DFT results

crystal, space group, functional, Ge 4p orbital occupancy per atom, mean energy of the filled germanium 4p states measured from the Fermi level [eV], C 2p orbital occupancy per atom, mean energy of the filled carbon 2p states measured from the Fermi level [eV]
Ta4V2Ge3C3, C2/c, r²SCAN, 2.9, -3.72, 3.3, -5.03